First-principles data

## AgBaLaSi$_3$ (#69)
r²SCAN results
interband ε2 (0.5 eV): 26
interband ε2 (0.75 eV): 19
interband ε2 (1 eV): 13
interband ε2 (1.25 eV): 17
interband ε2 (1.5 eV): 12
interband ε2 (2 eV): 15

## copper(I) oxide (#224), defect pair of Cl substituting for O and Cl substituting for O
HSE06 results
remark: the host may rearrange around Cl_O(-1)
binding energy (positive if they attract) (Fermi level at the conduction band's bottom): 0.75 eV

## CdIn$_2$Na$_3$O$_6$ (#12)
HSE06 results
computed band gap: 0.54 eV

## LiLuNiSn (#216)
LDA results
lowest optical phonon at the zone centre (negative if imaginary): 154.2 cm⁻¹